Simulation summary

WC run on Ta2O5 (Cm) finished: unit-cell volume (Z = 6) = 531.3 Å³, volume per atom = 12.65 Å³
r²SCAN+rVV10 run on Tl2SnSe5 (I4/mcm) finished: unit-cell volume (Z = 4) = 881.3 Å³
HSE06 run on CsCl-type InLa (Pm-3m) finished: unit-cell volume (2 atoms) = 61.70 Å³
GFN1-xTB (tight binding) run on In4GaN4As (I-4m2) finished: unit-cell volume (Z = 2) = 357.5 Å³
PBEsol run on Ga4Al2N3As3 (P-4m2) finished: unit-cell volume (Z = 1) = 193.6 Å³
MACE-MPA-0 (machine-learned potential) run on Pd7Ga (Fm-3m) finished: unit-cell volume (32 atoms) = 492.7 Å³
BEEF-vdW run on In2Te3 (P3m1) finished: unit-cell volume (Z = 1) = 199.1 Å³, volume per atom = 39.82 Å³
PBEsol run on V2P (I4/mcm) finished: unit-cell volume = 146.4 Å³, number of atoms in the cell = 12
PET-OMat-S (machine-learned potential) run on Pd2Li13 (P-1) finished: unit-cell volume = 257.0 Å³, number of atoms in the cell = 15
r2SCAN run on MgNi2Ga (Fm-3m) finished: unit-cell volume = 200.2 Å³, number of atoms in the cell = 16
r2SCAN run on Ag3NO3Se (R3c) finished: unit-cell volume (hexagonal axes, 48 atoms) = 716.0 Å³
r2SCAN run on Ni2FeGe (P4/mmm) finished: unit-cell volume = 46.20 Å³, number of formula units Z = 1, volume per atom = 11.55 Å³
PET-MAD-S 1.6 (machine-learned potential) run on LiBaP (P63/mmc) finished: unit-cell volume (6 atoms) = 153.0 Å³
rVV10 run on LaSe2Cl2 (C2/m) finished: unit-cell volume = 598.8 Å³, number of atoms in the cell = 20, volume per atom = 29.94 Å³
LDA run on Cd6Se4TeS (C222) finished: unit-cell volume = 651.9 Å³, number of atoms in the cell = 24, volume per atom = 27.16 Å³
r²SCAN+rVV10 run on Tl2CdInCl5 (Immm) finished: unit-cell volume = 547.4 Å³, number of formula units Z = 2, volume per atom = 30.41 Å³